Calculated properties

crystal & symmetry & method & result \\
\hline
Sc2Rh3Sn2 & R3m & r2SCAN & cell volume V (hexagonal axes, Z = 3) 382.0 Å³ \\
MgIBr & P$\bar{3}$m1, No. 164 & r2SCAN+rVV10 & cell volume V (Z = 2) 182.2 Å³ \\
La$_{4}$Ti$_{3}$O$_{12}$ & R$\bar{3}$, No. 148 & r2SCAN & cell volume V (hexagonal axes) 702.2 Å³; number of formula units Z 3; volume per atom 12.32 Å³ \\
Sn$_{2}$ZnSe$_{3}$ & I4/mmm, No. 139 & SevenNet-0 (machine-learned potential) & cell volume V (12 atoms) 306.3 Å³ \\